{"formula": "Mo2FeAl8 intermetallic", "sg": "C2/m", "xc": "DFT-r2SCAN", "density [g/cm³]": 4.78, "energy above competing phases [meV/atom]": 48, "cohesive energy [eV/atom]": 4.34, "states at Fermi level [per eV per atom]": 0.10}
{"formula": "lithium chromium vanadium sulfide LiCrV2S4", "sg": "P3m1", "xc": "DFT-r2SCAN", "density [g/cm³]": 3.80, "energy above competing phases [meV/atom]": 47, "cohesive energy [eV/atom]": 4.54}
{"formula": "CsRbLi2TiSe4", "sg": "P2", "xc": "DFT-HSE06", "density [g/cm³]": 3.640, "mean distance to the nearest neighbour [Å]": 2.711, "lattice constant a [Å]": 6.265, "lattice constant b [Å]": 6.229, "lattice constant c [Å]": 7.551, "β of the conventional cell [°]": 112.7}
{"formula": "Al2Te3", "sg": "Cc", "xc": "DFT-r2SCAN", "density [g/cm³]": 4.43, "energy above competing phases [meV/atom]": 15, "cohesive energy [eV/atom]": 3.35, "measured": "Al2Te3 (hexagonal, P63mc): density = 4.5 g/cm³; Al2Te3 (phase not stated): cohesive energy = 3.36 eV per atom (heats of formation)"}